Calculated properties

chalcopyrite TlCuSe2 by PET-OMat-S (machine-learned potential) → cell volume V (Z = 4) 425.1 Å³, volume per atom 26.57 Å³
GaAl5Sb5As (Pmm2) by r²SCAN → cell volume V (12 atoms) 338.9 Å³
AlCsC2O6 (R-3) by PBEsol → unit-cell volume (hexagonal axes) 390.6 Å³, number of atoms in the cell 30, volume per atom 13.02 Å³
SnHfSi2O8 (Immm) by PBE → conventional cell volume (24 atoms) 246.9 Å³
TiGa2MgO6 (P6_3mc) by r²SCAN → unit-cell volume 631.8 Å³, number of atoms in the cell 60, volume per atom 10.53 Å³
Sr2CuAgZn (Cm) by HSE06 → cell volume V (Z = 2) 269.6 Å³, volume per atom 26.96 Å³
SnPb7Se8 (Fm-3m) by PBEsol → volume of the unit cell (Z = 4) 1793 Å³
Ti2SiAsTe2 (P-4m2) by HSE06+D3(BJ) → conventional cell volume 113.2 Å³, number of formula units Z 1
MnCr2O4 (Fd-3m) by r²SCAN → volume of the unit cell 595.3 Å³, number of atoms in the cell 56
ZnRhY (Cmcm) by PET-OMAD-S (machine-learned potential) → unit-cell volume 218.4 Å³, number of atoms in the cell 12
alpha-Hf by PBEsol → conventional cell volume (2 atoms) 43.08 Å³
HfTh2Te7 (P2_1/m) by r2SCAN+rVV10 → unit-cell volume 715.0 Å³, number of atoms in the cell 20
Pd8Ge2Se (C2/m) by r²SCAN → unit-cell volume 340.3 Å³, number of atoms in the cell 22
CoTa2 (I4/mcm) by HSE06 → conventional cell volume 182.8 Å³, number of atoms in the cell 12
InAgAu (P6_3/mmc) by PBEsol → conventional cell volume (Z = 2) 110.3 Å³, volume per atom 18.38 Å³
Au15Mn2Cs2 (R-3m) by r²SCAN → cell volume V (hexagonal axes) 1203 Å³, number of atoms in the cell 57, volume per atom 21.11 Å³